We ran DFT-HSE06 on Mo on V's site in brannerite-type ZnV2O6 in C2/m (remark: further charges may be stable) and found that its emission width at 300 K (hole capture at charge 0) is 0.68 eV.